Calculations on tetragonal ScAlN2 (space group No. 123) with PBEsol yield a cell volume (4 atoms) of 39.66 Å³.
With PET-MAD-S 1.6 (machine-learned potential), we obtain for tetragonal Sr4CaS5 (space group No. 139) a unit cell volume of 536.4 Å³, a number of atoms in the cell of 20 and a volume per atom of 26.82 Å³.
Calculations on tetragonal Sn2SSe (space group No. 123) with LDA yield a volume of the conventional unit cell of 97.66 Å³ and a number of atoms in the cell of 4.
Calculations on monoclinic Pb5Te3SSe (space group No. 8) with HSE06 yield a volume of the conventional unit cell of 641.7 Å³ and a number of formula units Z of 2.
With PBE+D3(BJ), we obtain for trigonal HfTiSSe3 (space group No. 156) a cell volume of 130.6 Å³ and a number of formula units Z of 1.
With PBEsol, we obtain for monoclinic Ca5MgTe5S (space group No. 8) a cell volume of 693.9 Å³, a number of formula units Z of 2 and a volume per atom of 28.91 Å³.
With PBE, we obtain for trigonal Ga3NAs2 (space group No. 156) a unit cell volume of 117.5 Å³ and a number of formula units Z of 1.
With vdW-DF-C09, we obtain for SrTiO2 (space group R3m) (remark: doubtful) a volume of the conventional unit cell (hexagonal axes) of 193.7 Å³ and a number of formula units Z of 3.
With SevenNet-0 (machine-learned potential), we obtain for monoclinic NaPS (space group No. 11) a unit cell volume (6 atoms) of 139.5 Å³.
With PET-OMAD-S (machine-learned potential), we obtain for InGa5P3As3 (space group Cm) a conventional cell volume (Z = 2) of 533.9 Å³.
Calculations on hexagonal gadolinium sesquioxide (space group No. 164) with rigid-ion Morse (force field) yield a volume of the unit cell (Z = 1) of 74.34 Å³ and a volume per atom of 14.87 Å³.
With r2SCAN, we obtain for tetragonal Fr3PdF5 (space group No. 127) a volume of the unit cell of 439.9 Å³, a number of formula units Z of 2 and a volume per atom of 24.44 Å³.